Simulation summary

With DFT (r2SCAN), we obtain for Pt₂CuGa₃ (R-3c) an elastic constant (C11) of 143 GPa, an elastic constant (C12) of 141 GPa, an elastic constant (C13) of 94.9 GPa, an elastic constant (C33) of 288 GPa, an elastic constant (C44) of 58.4 GPa and an elastic constant (C14) of -1.0 GPa.

Calculations on InTeBr (P2₁/c) with r²SCAN+rVV10 yield an elastic constant (C46) of -4.7 GPa.